DFT results

When Hf₂Y₂O₅S₂ in #139 is calculated with DFT (r2SCAN), the electronic contribution to the dielectric constant is 4.79, the lattice contribution to the permittivity ε_latt is 10.5, the index of refraction is 2.19, the birefringence is 0.058, the reflectance in the transparent region below the gap is 0.139 and the electronic polarizability volume is 24.1 Å³ per formula unit.
When BiAu₆PtBa₂ in #12 is calculated with DFT (r2SCAN), the atomic volume is 26.3 Å³ per atom.
We ran DFT (r2SCAN) on HfTaB3 in Cmcm and found that its net magnetic moment μ is 0.00 μ_B/atom.
We ran DFT (r2SCAN) on SnSr₂N₂ in #64 and found that its wavelength of the dip in R(λ) is 750 nm and its dip reflectivity R_dip is 19 %.
When Ba₄As₂S in #122 is calculated with r2SCAN+rVV10 and r2SCAN, the electron Fröhlich coupling constant is 1.71, the polaron binding energy E_pol (electron) is 38 meV, the electron polaron mass is 0.79 m_0, the dimensionless Fröhlich hole–phonon coupling constant is 2.13, the hole polaron stabilization energy is 47 meV and the polaron effective mass mp* (holes) is 1.3 m_0.
When Sn₂Tl₂S₅ in #15 is calculated with r2SCAN+rVV10 and r2SCAN, the electron Fröhlich coupling constant is 2.02, the polaron binding energy E_pol (electron) is 47 meV, the electron polaron mass is 1.2 m_0 and the average LO phonon energy is 23 meV.
When Ga₂Mg₃Se₆ in #146 is calculated with DFT (r2SCAN), the rigidity modulus is 17 GPa and the Young's modulus of elasticity is 45 GPa.
We ran DFT (r2SCAN) on Ga₃Cu₁₂Rh in #25 and found that its rigidity modulus is 51 GPa and its Young's modulus of elasticity is 138 GPa.
When V₂Cs₃Cl₉ in #194 is calculated with hybrid DFT (HSE06), the largest absolute integrated magnetization in any V atomic sphere is 1.71 Bohr magnetons.
When AgSn2SbTe4 in P2/m is calculated with r2SCAN+rVV10 (remark: metallic, and in good metals electrons carry most of the heat), the Pugh ratio (K/G) is 2.40, the longitudinal sound velocity is 3.43 km s⁻¹, the transverse sound velocity is 1.78 km s⁻¹, the vm is 1.99 km s⁻¹, the Debye temperature is 192 K and the minimum phonon thermal conductivity is 0.41 W/m-K.
We ran DFT (r2SCAN) on IrZnF₆ in #163 and found that its antiferromagnetic transition temperature is 2.5 K, its mean-field critical temperature is 11 K, its TCW is -10 K, its energy width of the spin-wave spectrum is 6.0 meV, its speed of the fastest magnons is 3.9 km s⁻¹ and its lowest magnon velocity is 0.50 km s⁻¹.
When Zn₇Hf₆ in #166 is calculated with DFT (r2SCAN), the per-atom electron population of the occupied Hf(5d) states is 3.4, the barycentre of the filled part of the Hf 5d band referenced to the Fermi energy is -1.58 eV, the per-atom electron population of the occupied Zn(3d) states is 9.9 and the barycentre of the filled part of the Zn 3d band referenced to the Fermi energy is -7.32 eV.
We ran DFT-PBEsol on GaMn₂Ta in #123 (+2.4% isotropic strain within the (001) plane) and found that its atomic volume is 13.3 Å³ per atom.
When C₇H₁₁ClN₂O₂S in #2 is calculated with r2SCAN+rVV10, the mh* at 7° from [101̄] is 1.8 m_0, the mh* (9° from b) is 10 m_0 and the mh* at 20° from [101] is 16 m_0.
We ran DFT (r2SCAN) on EuRh2Ge2 in I4/mmm and found that its real permittivity ε′ at 633 nm is 0.22 and its optical dielectric constant (imaginary part, 633 nm) is 16.
We ran DFT (r2SCAN) on TiBaSi₃O₉ in #188 and found that its lattice contribution to the thermal conductivity at 300 K, maximized over direction (Boltzmann equation, r2SCAN functional) is 4.42 W/m-K.
When P-3m1 Ag2F(01-11) on F-43m ScPdSb(110) is calculated with r2SCAN+rVV10, the d_min (film–substrate) is 1.96 Å and the interface dipole potential is 0.67 eV.
We ran hybrid DFT (HSE06) on CdGaTaO5 in C2/c and found that its calculated band gap is 4.14 eV.
When Sn₂YGe in #123 is calculated with DFT (r2SCAN), the total DOS at the Fermi energy calculated with SOC is 0.50 per eV per atom.
When germania in #225 is calculated with hybrid DFT (HSE06) (remark: doubtful: two programs disagree under PBEsol), the structural energy difference relative to the C2/m form is 750.0 meV/atom.
When LiNiSnO4 in Imma is calculated with r2SCAN+U, the net magnetic moment μ is 0.14 μ_B/atom.
We ran r2SCAN+rVV10 on RbCuBr2 in C2/c and found that its calculated band gap is 2.24 eV.
When Bi₄PtNi₃Ti₃ in #8 is calculated with DFT-PBEsol (remark: doubtful: the gap is so narrow that the bands may be inverted), the effective mass of electrons is 0.57 m_0.
When Pb2Bi2NiTi3O12 in P1 is calculated with r2SCAN+U, the atomic volume is 13.2 Å³ per atom.
When Mg₂BaSe₃ in #71 (temperature: 300 K) is calculated with r2SCAN+rVV10, the phonon thermal conductivity is 2.4 W/m-K, the monoisotopic lattice thermal conductivity is 2.4 W/m-K, the polycrystalline lattice thermal conductivity (100 nm grain size) is 1.8 W/m-K, the phonon thermal diffusivity is 1.6 mm²/s, the heat capacity at constant volume (Cv) is 1.50 MJ/(m³ K) and the mode-heat-capacity-weighted average anharmonic linewidth as a percentage of frequency is 2.9.
We ran DFT (r2SCAN) on Mo₄ThNa₄O₁₆ in #88 and found that its mh* (ab plane) is 12 m_0 and its hole eff. mass (c direction) is 11 m_0.
We ran DFT (r2SCAN) on Rh₄RuZr₅ in #123 and found that its volume-normalized absorption cross section of a small nanosphere in water (400–700 nm) is 16 μm²/μm³ and its volume-normalized absorption cross section of a small nanosphere in water (700–1350 nm) is 6.7 μm²/μm³.
When HfSSe in #156 (+1% isotropic strain within the (0001) plane) is calculated with r2SCAN+D3(BJ), the lowest q = 0 optical phonon frequency ν_opt (minus sign if imaginary) is 14.42 1/cm.
When Sr2NbN3 in C2/c is calculated with DFT (r2SCAN), the atomic volume is 17.7 Å³ per atom.
We ran DFT-PBEsol on Ni₃Eu₂ in #164 and found that its N(E) within ~0.2 eV of EF is 2.902 states/eV per atom, its spin polarisation in the vicinity of the Fermi level is 78.76 %, its isotropic shear modulus μ (Hill approximation) is 21.00 GPa, its Young's modulus E in the Hill approximation is 53.43 GPa, its C11 is 128.8 GPa and its C12 is 45.19 GPa.
We ran HSE06 + spin-orbit coupling on GaSrBaGeN in #11 and found that its undoped Seebeck coefficient along the third-best conducting direction at 300 K is -344 μV K⁻¹, its undoped Seebeck coefficient along the third-best conducting direction at 600 K is -275 μV K⁻¹ and its undoped Seebeck coefficient along the third-best conducting direction at 900 K is -252 μV K⁻¹.
We ran r2SCAN+rVV10 on orthorhombic WP₂ (010) deposited on hexagonal Na₃Sb (101̄1) (remark: this method failed a lab check: work of separation) and found that its work of separation is 0.77 J m-2.